DFT-HSE06 gives tetragonal Ga₂AsP (112) [zincblende (110)] on tetragonal CuInSe₂ (110), coincidence cell 2 (remark: not checked against measurements) a barrier height for holes going from Ga₂AsP to CuInSe₂ of -0.07 eV and a barrier height for electrons going from CuInSe₂ to Ga₂AsP of 0.96 eV.

DFT-r2SCAN predicts that RbNaCeO₃ (P2₁/m) has a m_h* (23° from a*) of 1.8 m0, a hole eff. mass (b direction) of 8.1 m0 and an effective mass of holes in a direction inclined at 9° to [10−1] of 14 m0.

DFT-r2SCAN gives Cs₂KRh(CN)₆ (P2₁/c) an average atomic basin volume of cesium from Bader analysis of 40.3 Å3, an average atomic basin volume of potassium from Bader analysis of 21.0 Å3, an average atomic basin volume of rhodium from Bader analysis of 12.7 Å3, an average atomic basin volume of carbon from Bader analysis of 11.5 Å3 and an average atomic basin volume of nitrogen from Bader analysis of 24.7 Å3.

DFT-r2SCAN predicts that Pd₂PtCu (Cmmm) has a bulk modulus of 203 GPa.

r2SCAN+rVV10 shifted to the HSE06 gap predicts that C14H13N3O2S (P-1) has an energy at which direct absorption first reaches 1 per micrometre of 3.36 eV, a calculated E_onset − E_g of 0.01 eV, an energy at which direct absorption first reaches 10 per micrometre of 3.36 eV, a direct absorption coefficient at 589 nm of 0.00 per μm and an ideal solar cell efficiency for a 0.5 μm thick absorber with direct absorption only of 1.7 %.

DFT-r2SCAN predicts that Pd₈ZnSi₂ (C2/m) has a calculated band gap of 0.0 eV.

DFT-r2SCAN predicts that GdFeON (Pca2₁) has a hull distance of 93 meV per atom, a cohesion energy of 5.90 eV/atom and a ρ of 6.89 g/cc.

r2SCAN+rVV10 gives Sr₅Sb₄ (Cmce) an energy separation ΔE to the next valence band of 0.31 eV.

DFT-r2SCAN predicts that Ga2GeTe (I-42d) has a ρ of 5.32 g/cc, an energy above the convex hull of competing phases of -19 meV per atom and a cohesion energy of 3.20 eV/atom.

DFT-r2SCAN predicts that a neutral Pd vacancy in Na2PdS2 (Cmc21) (Pd-rich) has a change in net magnetic moment of 0.0 μB.

r2SCAN+U predicts that AgCuCo₂F₈ (Cmmm) has an average volume per atom of 12 Å³/atom.

r2SCAN shifted to the HSE06 gap gives Sr₂ZnO₂Cl₂ (I4/mmm) a n_o(589 nm) of 1.87 and a c-axis refractive index at 589 nm of 1.89.

r2SCAN+U gives U₃O₈ (triuranium octoxide) (Cmmm) a maximum local magnetic moment of 0.89 μB, a μ_0M of 0.00 T and a FM stabilisation energy against the most favourable competing order of -12 meV per magnetic atom.

DFT-PBEsol gives Li₂SnTe₃ (Cc) a directionally averaged hole effective mass (harmonic mean) of 0.388 m0 and a total energy with respect to the Imm2-ordered phase of -5.144 meV per atom.

r2SCAN+rVV10 predicts that Ba₂Sb (I4/mmm) has a 5p-projected electron count per Ba site in the occupied bands of 6.0, a centroid of the occupied Ba 5p PDOS (E_F = 0) of -14.63 eV, a 5s-projected electron count per Sb site in the occupied bands of 1.8, a centroid of the occupied Sb 5s PDOS (E_F = 0) of -8.94 eV, a 5p-projected electron count per Sb site in the occupied bands of 5.0 and a centroid of the occupied Sb 5p PDOS (E_F = 0) of -2.17 eV.

DFT-r2SCAN gives monoclinic gallium(III) sulfide (Cc) (absolute temperature 300 K) a lattice thermal conductivity κ_L in the a direction of 9.5 W/m·K, a lattice thermal conductivity along the b axis of 7.4 W/m·K and a phonon thermal conductivity parallel to c of 9.6 W/m·K.